Computed values

crystal; symmetry; theory; electronic heat capacity coefficient γ_el [mJ/(mol K²)]
lithium scandium aluminum germanide Li3Sc3AlGe2; P-62m, #189; PBEsol with the coupling to phonons; 5.14
ScHf3CN3; Pm-3m, #221; PBEsol with the coupling to phonons; 5.71
Y2B3C5; Amm2, #38; PBEsol with the coupling to phonons; 6.45
tantalum ruthenium boride TaRu3B; Pm-3m, #221; PBEsol with the coupling to phonons; 3.68
half-Heusler MgCuSb; -; PBEsol with the coupling to phonons; 1.14
Ca2Cu2P2H; P-6m2; PBEsol with the coupling to phonons; 5.61
AlP2; Pa-3; PBEsol with the coupling to phonons; 5.59
Sc2Be2P3; R-3m; PBEsol with the coupling to phonons; 3.47
rock-salt CdTe; -; PBEsol with the coupling to phonons; 6.70
Ta3AlC2 MAX phase; -; PBEsol with the coupling to phonons; 1.10
niobium molybdenum telluride NbMoTe4; Cm, #8; PBEsol with the coupling to phonons; 14.70
Li2HgPb; P4/mmm; PBEsol with the coupling to phonons; 4.90
intermetallic Ti3Rh2In3; P-62m, #189; PBEsol with the coupling to phonons; 12.11
intermetallic PtCuBe2; Fm-3m, #225; PBEsol with the coupling to phonons; 4.31
Li2TlIn; Fm-3m; PBEsol with the coupling to phonons; 5.03
intermetallic YMgIr4; F-43m, #216; PBEsol with the coupling to phonons; 29.59